Simulation summary

| Formula | Symmetry | Method | Result |
|---|---|---|---|
| Sc7V2Te2 | Imm2 | PBEsol | cell volume V 482.0 Å³; number of atoms in the cell 22 |
| CaLa2CuAl3Ge2 | Amm2 | HSE06 | conventional cell volume (Z = 2) 396.2 Å³; volume per atom 22.01 Å³ |